1. BaLaN4 [#5]: r2SCAN meta-GGA volume per atom 16.3 A^3/atom
2. ε-cobalt monosilicide, (110) face, ISPIN = 1: DFT-LDA vacuum work function 5.18 eV; vs observed: CoSi (P213): work function 4.87 eV (polycrystal)
3. B19 AuTi: v2-sregTM net magnetic moment μ 0.49 μB/atom
4. MnWO4 [P2/c]: r²SCAN+U, with HSE06's ε∞ ε_s 15.1; vs observed: static permittivity 14.3 (298 K, component eps22, 5-500 kHz)